Task: estimate the r2SCAN result for orthorhombic AlAg₂BS₄ (space group P222₁).
Answer: volume of the unit cell 298.1 Å³, number of atoms in the cell 16 and volume per atom 18.63 Å³

Task: estimate the Stillinger-Weber (force field) result for monoclinic Zn₃Hg₂Se₃STe (space group Pm).
Answer: unit cell volume 507.3 Å³, number of formula units Z 2 and volume per atom 25.37 Å³

Task: estimate the r2SCAN+rVV10 result for orthorhombic C₈H₆AgF₆N₄P (space group Fdd2).
Answer: cell volume (Z = 8) 2244 Å³

Q: What does PET-OMAD-S (machine-learned potential) give for orthorhombic VHfB₂ (space group Amm2)?
A: The cell volume (8 atoms) is 86.52 Å³ and the volume per atom is 10.81 Å³.

Task: estimate the PBE result for monoclinic InLuSi₂O₇ (space group C2).
Answer: cell volume V 279.6 Å³ and number of formula units Z 2

Task: estimate the r2SCAN result for orthorhombic NiSc₃Si₃ (space group Pnma).
Answer: unit cell volume 462.6 Å³ and number of formula units Z 4

Task: estimate the LDA result for cubic NiCo₂S₄ (nickel cobalt sulphide) (space group Fd-3m).
Answer: cell volume V 758.4 Å³ and number of atoms in the cell 56

Q: What does PBEsol give for hexagonal CuCaSrH₆ (space group P6₃mc)?
A: The unit cell volume (Z = 2) is 181.6 Å³.

Q: What does r2SCAN give for monoclinic InPd₂Sr₂ (space group C2/c)?
A: The unit cell volume is 515.7 Å³, the number of formula units Z is 4 and the volume per atom is 25.78 Å³.

Task: estimate the PET-OMat-S (machine-learned potential) result for RuNiSi (space group F-43m).
Answer: cell volume V (Z = 4) 167.7 Å³

Q: What does PET-OMat-S (machine-learned potential) give for rhombohedral Pd₂TaScSi₂ (space group R3m)?
A: The unit-cell volume (hexagonal axes) is 324.6 Å³ and the number of formula units Z is 3.

Task: estimate the r2SCAN+D3(BJ) result for monoclinic GaAl₂Ag₃O₆ (space group C2/m).
Answer: volume of the conventional unit cell (24 atoms) 268.7 Å³ and volume per atom 11.19 Å³

Q: What does r2SCAN give for tetragonal CoNb₄Ta₄ (space group I4/mmm)?
A: The unit-cell volume is 308.8 Å³ and the number of atoms in the cell is 18.

Task: estimate the PBEsol result for spinel mercury thiochromite.
Answer: conventional cell volume (Z = 8) 1051 Å³

Task: estimate the LDA result for cubic Cs₃TeH (space group Pm-3m).
Answer: conventional cell volume (Z = 1) 182.3 Å³ and volume per atom 36.47 Å³

Q: What does HISS give for L12 Pt₃Ge?
A: The cell volume is 59.59 Å³ and the number of atoms in the cell is 4.

Task: estimate the r2SCAN result for LiAlO2 (space group P63mc).
Answer: unit cell volume 128.8 Å³, number of formula units Z 4 and volume per atom 8.050 Å³

Q: What does r2SCAN give for trigonal VZn₁₃O₁₄ (space group P3)?
A: The conventional cell volume is 335.2 Å³ and the number of formula units Z is 1.

Task: estimate the HSE06+D3(BJ) result for monoclinic C₉H₃F₂NO₂S (space group C2/c).
Answer: cell volume 1722 Å³, number of atoms in the cell 144 and volume per atom 11.96 Å³

Task: estimate the PBE result for CdZnS2 (space group R3m).
Answer: unit-cell volume (hexagonal axes) 276.6 Å³ and number of formula units Z 3

Q: What does r2SCAN give for hexagonal AgGdSi (space group P-62m)?
A: The unit-cell volume (Z = 3) is 183.8 Å³.

Q: What does PBE give for NiRh (space group I41/amd)?
A: The volume of the conventional unit cell is 100.1 Å³ and the number of atoms in the cell is 8.

Task: estimate the PBEsol result for Tc3H (space group P63/mmc).
Answer: cell volume V 87.76 Å³, number of formula units Z 2 and volume per atom 10.97 Å³

Task: estimate the PBE+U result for monoclinic Fe₂NiK₄O₆ (space group C2/m).
Answer: cell volume (26 atoms) 456.0 Å³